{"compound": "1T-HfSe₂", "method": "PBE+D3(BJ)", "volume of the conventional unit cell (Z = 1) [Å³]": 72.60}
{"compound": "monteponite (CdO)", "method": "PBE+D3(BJ)", "volume of the conventional unit cell [Å³]": 105.2, "number of atoms in the cell": 8}